crystal, symmetry, theory, calculated smallest direct gap [eV]
Br12 Cl1 La7, R-3, r²SCAN+rVV10, 0.20